First-principles data

GaSb0.0625As0.9375/AlSb0.3125As0.6875 heterostructure, (001) orientation, at the in-plane lattice constant of AlSb0.3125As0.6875
functional: HSE06 + spin-orbit coupling
electron barrier from the first layer into the second: 0.512 eV
hole barrier from the first layer into the second: 0.322 eV
calculated first layer's gap: 0.765 eV
calculated second layer's gap: 1.599 eV